Compound, Symmetry, Theory, Remark, Result
W7Cr6, R-3m, r2SCAN, -, "volume of the unit cell (hexagonal axes, Z = 3) 543.3 Å³"
Ti2Co2Pd2GaAl, P-4m2, r2SCAN, -, volume of the unit cell (8 atoms) 111.0 Å³; volume per atom 13.88 Å³
KSnAsS5, Pbam, r²SCAN+rVV10, -, volume of the unit cell 833.9 Å³; number of atoms in the cell 32; volume per atom 26.06 Å³
zinc-blende cadmium(II) selenide, -, Stillinger-Weber (force field), -, volume of the unit cell 221.4 Å³; number of formula units Z 4; volume per atom 27.68 Å³
CsLuS2, R-3m, PBEsol, -, volume of the unit cell (hexagonal axes) 321.7 Å³; number of atoms in the cell 12
Pr2VO4(AsO4), I-4m2, r²SCAN+rVV10, -, volume of the unit cell 349.7 Å³; number of atoms in the cell 24
Zn3Cd3SeSTe4, Cm, PBEsol, -, volume of the unit cell 679.6 Å³; number of atoms in the cell 24; volume per atom 28.32 Å³
Lu4PdCd, F-43m, PBEsol, -, volume of the unit cell (Z = 16) 2283 Å³; volume per atom 23.78 Å³
KVOF3, Pnma, r²SCAN+U, -, volume of the unit cell 710.4 Å³; number of formula units Z 8; volume per atom 14.80 Å³
Fe2Au5Si, Pbam, PBEsol, not the ground state, volume of the unit cell 247.3 Å³; number of atoms in the cell 16
SrLaMg4, F-43m, r2SCAN, -, volume of the unit cell (24 atoms) 713.5 Å³; volume per atom 29.73 Å³
AuSn, R-3m, PBE+D3, -, volume of the unit cell (hexagonal axes) 134.9 Å³; number of formula units Z 3; volume per atom 22.48 Å³
Na3ThTi2Te6, C2/m, r²SCAN+rVV10, -, volume of the unit cell 697.4 Å³; number of formula units Z 2; volume per atom 29.06 Å³
FeRh2Se4, C2/m, r²SCAN+rVV10, -, volume of the unit cell (Z = 2) 262.4 Å³
Mg2AlO4, I4/mmm, optPBE-vdW, -, volume of the unit cell (14 atoms) 142.2 Å³; volume per atom 10.16 Å³
K2NaScBr6, R3, r2SCAN, -, "volume of the unit cell (hexagonal axes, Z = 3) 963.6 Å³"
InAlSb2, P-4m2, PBEsol, -, volume of the unit cell 127.3 Å³; number of atoms in the cell 4
ScGeNO2, I212121, MACE-MPA-0 (machine-learned potential), -, volume of the unit cell 210.5 Å³; number of atoms in the cell 20
Cu3AgN4C4O4, P-1, rev-vdW-DF2, doubtful, volume of the unit cell (16 atoms) 229.9 Å³
H2MnO2, C2/m, rev-vdW-DF2, -, volume of the unit cell (Z = 2) 87.78 Å³
Hg2CdZnS4, P2, r2SCAN, -, volume of the unit cell 770.2 Å³; number of formula units Z 4; volume per atom 24.07 Å³
SnRu2S4, Fd-3m, PBE, -, volume of the unit cell (56 atoms) 1105 Å³
HfPdNiAl, P-3m1, PBEsol, -, volume of the unit cell 122.3 Å³; number of atoms in the cell 8
BaIn3Sb, I4mm, PBEsol, -, volume of the unit cell 308.2 Å³; number of atoms in the cell 10
Sc2ZrAl, I-4m2, r2SCAN, -, volume of the unit cell (8 atoms) 172.4 Å³
GaN (gallium mononitride), P63/mmc, PBE+rVV10L, -, volume of the unit cell 63.85 Å³; number of formula units Z 2
YbAl2Se4, Cccm, r2SCAN, -, volume of the unit cell (28 atoms) 701.1 Å³; volume per atom 25.04 Å³
NiGa2S4 (nickel thiogallate), P-3m1, r²SCAN+rVV10, -, volume of the unit cell 135.9 Å³; number of formula units Z 1
SnS2, P-6m2, r²SCAN+D3(BJ), -, volume of the unit cell (9 atoms) 211.8 Å³
Al4Se3S2, C2/m, LDA, -, volume of the unit cell 339.6 Å³; number of atoms in the cell 18
Ga2Ti2O7, P21/c, MACE-MPA-0 (machine-learned potential), -, volume of the unit cell (22 atoms) 290.8 Å³; volume per atom 13.22 Å³
face-centered cubic gold, -, PET-OMAD-S (machine-learned potential), -, volume of the unit cell (4 atoms) 67.75 Å³; volume per atom 16.94 Å³